Crystal & Space group & System & Theory & Result \\
\hline
IrTaTi$_2$ & Ama2, no. 40 & - & r²SCAN & bulk modulus 205 GPa \\
AlNOZn & Pmc2$_1$, no. 26 & neutral O vacancy, in the oxygen-rich limit & r²SCAN & formation energy 6.09 eV \\
Co$_2$Ga$_2$Y & P4/nmm, no. 129 & - & r²SCAN & interband ε2 (0.5 eV) 88; interband ε2 (0.75 eV) 48; interband ε2 (1 eV) 45; interband ε2 (1.25 eV) 37; interband ε2 (1.5 eV) 25; interband ε2 (2 eV) 15 \\
CoGaIrZn & F-43m, no. 216 & - & r²SCAN & unscreened plasma energy of free electrons 5.14 eV; lowest plasmon 19.70 eV; plasmonic quality −ε1/ε2 at 633 nm 0.50; sunlight absorbed by an opaque piece 38 %; daylight through a 10 nm film 26 %; mean interband ε2 from 800 to 2500 nm 34 \\
CrO2 & Pbcn & - & r2SCAN+rVV10 & transmittance of daylight through a film 10 nm thick 69 %; plasmonic quality −ε1/ε2 at 1550 nm 0.09; reflectance at 1550 nm 54 %; contrast of the reflectance between polarisations at 1550 nm 14 points \\
Im-3m Li(110) on Cmcm CaAg(001) & - & - & r2SCAN+rVV10 & work of separation 1.20 J/m²; shortest distance across 2.72 Å; contact potential 0.142 eV \\
CuGeNb & P4/nmm, no. 129 & - & r²SCAN & elastic constant (C11) 265 GPa; elastic constant (C12) 157 GPa; elastic constant (C13) 121 GPa; elastic constant (C33) 283 GPa; elastic constant (C44) 76.0 GPa; elastic constant (C66) 147 GPa \\
Ag$_2$AuCuO$_4$ & Immm, no. 71 & - & r2SCAN+rVV10 & states at Fermi level with spin-orbit coupling 0.09 per eV per atom \\